formula  space group  case  functional  result
tetragonal Pt$_2$Zn  I4/mmm  -  r2SCAN  V$_{zz}$ at the Zn nucleus -2.68 ×10²¹ V/m²; η$_Q$(Zn) 0.00; size of the Zn NMR quadrupolar coupling C$_Q$ 7.92 MHz; highest-frequency Zn NQR line 2.37 MHz
Zn2SnS4  I-42m  electrons  r2SCAN + SOC  maximum PF/τ at 300 K with a Seebeck coefficient of at least 100 μV/K in magnitude 2.1 ×10¹⁰ W/(m K² s); maximum PF/τ at 600 K with a Seebeck coefficient of at least 100 μV/K in magnitude 5.5 ×10¹⁰ W/(m K² s); maximum PF/τ at 900 K with a Seebeck coefficient of at least 100 μV/K in magnitude 20 ×10¹⁰ W/(m K² s)
GdZn3N3  P63/mmc  -  r2SCAN  magnetization M 0.00 μ_B/atom
monoclinic Rb$_2$CmTe$_3$O$_{12}$  C2/m  -  r2SCAN  enthalpy of formation -1.59 eV per atom